Within r2SCAN, Aurivillius-phase Ta₂Bi₂CaO₉ (Cmc2₁, #36) is found to have a rms displacement at 298 K (Ta, a) of 0.062 Å, a rms displacement at 298 K (Ta, b) of 0.055 Å, a rms displacement at 298 K (Ta, c) of 0.055 Å, a rms displacement at 298 K (O, a) of 0.086 Å, a rms displacement at 298 K (O, b) of 0.085 Å and a rms displacement at 298 K (O, c) of 0.090 Å.

Pt₂Ba₃As₄ (C2/m, #12) was studied in HSE06, where its calculated band gap with spin-orbit coupling equals 0.00 eV.

Cd2Zn3S3Se2 (Imm2) (+2% biaxial strain in the (010) plane) was studied in PBEsol, where its energy relative to the unstrained cell equals 6.284 meV/atom and its mean in-plane stress, positive in tension equals 2.217 GPa.

CuAgS (Cmcm, #63) was studied in r²SCAN shifted to the HSE06 gap, where its refractive index at 589 nm (along a) equals 3.67, its refractive index at 589 nm (along b) equals 2.96 and its refractive index at 589 nm (along c) equals 3.06.

The (110) face of Nb₂O₂F₃ (C2/c, #15) (outermost layer F, subsurface F, Nb and O, from the bulk band edges) was studied in r2SCAN, where its surface electron affinity equals 4.42 eV.

The (100) face of RuLa₂Ca (C2/m, #12) (t_film = 18.8 Å) was studied in HSE12, where its calculated band gap equals 0.00 eV.

CoLaN₃ (P-1, #2) was studied in HSE06, where its calculated least direct gap equals 1.89 eV.

ordered CdTe₀.₂₅Se₀.₇₅ (Pmm2, #25) was studied in r²SCAN and r²SCAN+rVV10, where its static dielectric constant equals 10.2.

Ga₅CuS₈ (P-42m, #111) (at a temperature of 600 K) was studied in r2SCAN, where its lattice thermal conductivity equals 4.3 W/(m K), its isotopically pure lattice thermal conductivity equals 4.4 W/(m K), its lattice thermal conductivity in 100 nm grains equals 2.6 W/(m K), its lattice thermal diffusivity equals 2.2 mm²/s, its isochoric heat capacity equals 1.95 MJ/(m³ K) and its heat capacity weighted anharmonic linewidth percent of frequency equals 2.5.

Within HSE06, a vacancy on the zinc sublattice (V_Zn) in ZnAg₂SiS₄ (Pmn2₁, #31) is found to have a transition level above valence band (-1/-2) of 0.75 eV and a transition level below conduction band (-1/-2) of 1.79 eV.

Within r2SCAN, Sn₂Pd₇Zr (I4/mmm, #139) is found to have a field gradient Vzz (Zr) of -1.16 ×10²¹ V/m², a field gradient's asymmetry (Zr) of 0.00, a quadrupole coupling size (Zr) of 4.95 MHz, a highest NQR line (Zr) of 1.48 MHz, a field gradient Vzz (Sn) of -7.66 ×10²¹ V/m² and a field gradient's asymmetry (Sn) of 0.00.

ScTl₂RbF₆ (P2₁/c, #14) was studied in r2SCAN, where its mean electron effective mass equals 0.58 electron masses.

Ga₅Ag₃Ba₂ (P-4m2, #115) was studied in r2SCAN (remark: metallic, and in good metals electrons carry most of the heat), where its bulk over shear modulus equals 2.97, its longitudinal sound speed equals 3.42 km/s, its transverse sound speed equals 1.65 km/s, its mean sound speed equals 1.85 km/s, its Debye temperature equals 193 K and its minimum lattice thermal conductivity equals 0.46 W/(m K).

Mobile holes (h⁺) in Tl₃AsO₄ (P6₃, #173) was studied in HSE06 + spin-orbit coupling, where its Seebeck coefficient at 600 K (doping 1e+18 per cm³) equals 709 μV/K, its Seebeck coefficient at 600 K (doping 1e+19 per cm³) equals 511 μV/K, its Seebeck coefficient at 600 K (doping 1e+20 per cm³) equals 313 μV/K and its Seebeck coefficient at 600 K (doping 1e+21 per cm³) equals 119 μV/K.

the amorphous HfSiO₄/crystalline Ta interface, interfacial oxygen 2 nm⁻² was studied in r²SCAN with HSE06 band edges (remark: a learned potential made the glass; doubtful), where its hole barrier equals 4.502 eV.

Within r²SCAN+rVV10, Bi₂ScBa₂ (Ibam, #72) is found to have a states at Fermi level with spin-orbit coupling of 0.25 per eV per atom.

Ti15MnC10 (R3m) (double counting: fixed, bands: r2scan, kelvin: 600) was studied in r²SCAN+DMFT at 600 K with a fixed double counting, paramagnetic, where its paramagnet's gap by DMFT equals 0.0 eV, its mass enhancement by DMFT equals 1.40, its lasting local moment by DMFT equals 1.12 μB and its instantaneous local moment by DMFT equals 2.35 μB.

In3Al2P3As2 (Imm2) (+2% biaxial strain in the (001) plane, other dimensions held) was studied in PBEsol, where its calculated band gap equals 0.62 eV.

Within r²SCAN+rVV10, Dy₃CsSe₅ (Pnma, #62) (remark: 4f moments left out) is found to have a net magnetic moment of 0.00 μB per atom.

GaRuV₆ (Pm-3, #200) was studied in r2SCAN, where its mean Bader charge (V) equals 0.53 e, its mean Bader charge (Ru) equals -2.02 e and its mean Bader charge (Ga) equals -1.15 e.

Within r2SCAN, SnRh (P2₁3, #198) is found to have a vibrational free energy (50 K) of 26 meV/atom, a vibrational free energy (100 K) of 21 meV/atom, a vibrational free energy (200 K) of 0.0 meV/atom, a vibrational free energy (298 K) of -33 meV/atom, a vibrational free energy (600 K) of -178 meV/atom and a vibrational free energy (1000 K) of -429 meV/atom.

Within PBEsol + spin-orbit coupling, alpha-Ta2C (P-3m1) is found to have a highest phonon energy of 86 meV.

Ag2BAsS4 (Pmn21) was studied in r2SCAN, where its energy above hull equals 91 meV/atom, its cohesive energy equals 3.52 eV/atom and its density equals 4.55 g/cm³.

Within r²SCAN+rVV10, VN(100) on a ScPt₃(100) substrate is found to have a work of separation of 2.83 J/m², a shortest distance across of 2.09 Å and a contact potential of -0.851 eV.